LaYSb in P4/nmm
functional: r2SCAN+rVV10
states at the Fermi level: 0.74 per eV per atom

La2GaGe6 in C2/m
functional: r2SCAN
states at the Fermi level: 0.27 per eV per atom

InSi3Y4 in #25
functional: r2SCAN
states at the Fermi level: 0.53 per eV per atom

AuMn2PtSb2 in #160
functional: r2SCAN
states at the Fermi level: 0.20 per eV per atom